DFT results

According to DFT-r2SCAN, FeIr2Mo in P4/mmm, tetragonal (uniaxial [001] strain of -1.2%) has an average lateral strain of 0.354 %. At the DFT-HSE06 level, Ag2Cl4CsNa in I222, orthorhombic shows a calculated direct gap Eg^dir of 4.17 eV and a calculated Eg^SOC of 3.24 eV. According to r2SCAN+rVV10, C14H19NO in Pc, monoclinic has a single-crystal elastic constant C44 of 10.8 GPa, a single-crystal elastic constant C55 of 4.3 GPa, a single-crystal elastic constant C66 of 4.3 GPa, a single-crystal elastic constant C15 of -0.1 GPa, a single-crystal elastic constant C25 of -2.2 GPa and a single-crystal elastic constant C35 of -1.3 GPa. According to DFT-r2SCAN, the (001) surface of Hf4Cd2O in C2/m has an E_vac − EF of 4.0 eV. According to DFT-r2SCAN, AmO6Rb6 in R-3, rhombohedral has a ⟨V_Bader⟩(Rb) of 26.6 Å3, a ⟨V_Bader⟩(Am) of 14.2 Å3 and a ⟨V_Bader⟩(O) of 17.0 Å3. At the DFT-r2SCAN level, Ni2Re in Immm, orthorhombic shows a cell volume per atom of 12 Å³/atom. At the DFT-r2SCAN level, AlAuTe4Zn2 in I-42m, tetragonal (remark: doubtful: two programs disagree under PBEsol) shows an orientation-averaged phonon thermal conductivity at 300 K of 1.548 W m⁻¹ K⁻¹, a phonon thermal conductivity perpendicular to the c-axis at 300 K of 1.661 W m⁻¹ K⁻¹ and an isotropic average of the lattice thermal conductivity tensor at 300 K in the absence of isotopic disorder of 1.565 W m⁻¹ K⁻¹. At the r2SCAN+D3(BJ) level, C7H11NO5 in P-1, triclinic (uniaxial [010] strain of +1%) (remark: doubtful) shows a hole effective mass (harmonic mean over directions) of 6.769 m₀. According to DFT-r2SCAN, Au3Ga4La2Ni in P-4m2, tetragonal has a La 5d contribution to N(EF) in states per eV per La atom of 0.88, a La 4f contribution to N(EF) in states per eV per La atom of 0.089, a Ni 3d contribution to N(EF) in states per eV per Ni atom of 0.79, an Au 5d contribution to N(EF) in states per eV per Au atom of 0.11, a Ga 4s contribution to N(EF) in states per eV per Ga atom of 0.039 and a Ga 4p contribution to N(EF) in states per eV per Ga atom of 0.48. According to DFT-r2SCAN, Sc2MnCo5B2 in P4/mbm has a B0 of 173 GPa. At the DFT-r2SCAN level, Sc2InAl2N5 in C2/m shows a lattice constant a of 10.15 Å, a cell length b of 3.106 Å, a lattice parameter c of 7.624 Å, a density of 5.223 g/cm³, a mean nearest-neighbor separation of 2.094 Å and a β (conventional cell) of 119.6 deg. At the DFT-r2SCAN level, the Al_i defect in a-Al2HfO5 (site average) (remark: the same calculation in HSE06 failed its lab check; a learned potential made the glass) shows a (+3/+2) level relative to the valence band maximum of 3.55 eV, a (+2/+1) level relative to the valence band maximum of 3.30 eV and a (+3/+1) level relative to the valence band maximum of 3.43 eV.